We ran r2SCAN+U, quasi-harmonic to first order, at constant pressure, with the electrons' part, if any on Sm7Mo7O30 (space group R-3, no. 148) and found that its heat capacity at constant pressure at 300 K by r2SCAN+U is 845 J/(mol K).
When Ni15Ti4O24 (space group P-3m1, no. 164) is calculated with r2SCAN+U, quasi-harmonic to first order, at constant pressure, with the electrons' part, if any, the heat capacity at constant pressure at 300 K by r2SCAN+U is 830 J/(mol K).
We ran r2SCAN+U, quasi-harmonic to first order, at constant pressure, with the electrons' part, if any on Mg7NiO8 (space group P4/mmm, no. 123) and found that its heat capacity at constant pressure at 300 K by r2SCAN+U is 304 J/(mol K).
We ran r2SCAN+U, quasi-harmonic to first order, at constant pressure, with the electrons' part, if any on PbNiF6 (space group R-3) and found that its heat capacity at constant pressure at 300 K by r2SCAN+U is 172.8 J/(mol K).